Simulation summary

[r2SCAN with HSE06 band edges] Sr3WO6 (R-3), Cl on O's site, site 18f at 0.03 0.18 0.41 (remark: further charges may be stable): no-phonon line energy for hole trapping by the defect in charge state 0 = 3.63 eV, lattice relaxation energy for hole capture by the 0 charge state = 1.05 eV, mean phonon energy ħω for hole capture at q = 0 = 73 meV, lower limit of the Huang-Rhys parameter for hole capture at q = 0 = 14.3, classical barrier for nonradiative hole capture in charge state 0 = 1.60 eV, PL peak position for radiative hole capture by the 0 charge state = 2.58 eV
[r2SCAN+SOC] CoNi2 (I4/mmm, No. 139): magnetization due to electron spin = 1.18 T
[DFT-r2SCAN] Al2SSe3Zn (P1, No. 1), T = 600 K: lattice thermal conductivity κL in the a direction = 4.5 W m⁻¹ K⁻¹, κL along b = 4.5 W m⁻¹ K⁻¹, lattice thermal conductivity along the c axis = 5.2 W m⁻¹ K⁻¹
[r2SCAN+SOC] ordered SrZnIn0.5Ga2.5 (C2, No. 5): atomic volume = 21.4 A^3/atom
[OFR2] ordered Hf1.5Ti0.5Pb (Fmm2, No. 42): mean density of states in a window of roughly ±0.2 eV centred on EF = 0.438 states/eV per atom
[DFT-r2SCAN] Sr2Cu2TeSF2 (P4mm): mean Bader basin volume V_Bader of Sr = 17.1 Å3, mean Bader basin volume V_Bader of Cu = 13.9 Å3, mean Bader basin volume V_Bader of Te = 35.0 Å3, mean Bader basin volume V_Bader of S = 24.9 Å3, mean Bader basin volume V_Bader of F = 14.1 Å3
[DFT-r2SCAN] BaIn2Ge2 (P-3m1): reflectivity for light of wavelength 450 nm = 55 %, reflectivity for light of wavelength 550 nm = 48 %, reflectivity for light of wavelength 633 nm = 46 %, reflectivity for light of wavelength 650 nm = 46 %
[DFT-r2SCAN] CeCoH8Li2 (P-3m1, No. 164): Nv at 300 K = 2.6e+21 cm^-3, separation of the two highest valence bands in the VBM spin channel = 1.56 eV, energy separation between the spin-up and spin-down valence-band maxima = 1.47 eV